DFT results

r2SCAN+rVV10 gives Ba3Se2S (P-3m1, no. 164) a magnetic moment of 0.00 μB per formula unit.
r2SCAN meta-GGA gives Ba2ZrTeO6 (Fm-3m) a magnetic moment of 0.00 μB per formula unit.
r2SCAN meta-GGA predicts that Cu6ZnSn (P21/m, no. 11) has a magnetic moment of 0.00 μB per formula unit.
r2SCAN+rVV10 gives Rb2Ti3InBi4 (R-3m, no. 166) (remark: the magnetic order is undecided) a magnetic moment of 2.0 μB per formula unit.
r2SCAN+rVV10 gives Mn3F8 (C2/m) (remark: the magnetic order is undecided) a magnetic moment of 0.00 μB per formula unit.
r2SCAN meta-GGA predicts that Ca3Zn2S5 (Pmn21, no. 31) has a magnetic moment of 0.00 μB per formula unit.
r2SCAN meta-GGA gives Sr3Au4Al4 (I-43m, no. 217) a magnetic moment of 0.00 μB per formula unit.
DFT (PBEsol) predicts that cubic perovskite CsVF3 has a magnetic moment of 0.00 μB per formula unit.
r2SCAN+U predicts that KMgVF6 (Imma, no. 74) has a magnetic moment of 0.00 μB per formula unit.
r2SCAN+U gives aluminum orthovanadate (AlVO4) (P3121, no. 152) a magnetic moment of 0.00 μB per formula unit.
DFT (PBEsol) predicts that trimanganese silicide (Mn3Si) (Pm-3n, no. 223) (remark: other calculations of this phase find no net moment) has a magnetic moment of 1.57 μB per formula unit.
rev-vdW-DF2 gives LuCo3B2 (P6/mmm) a magnetic moment of 0.00 μB per formula unit.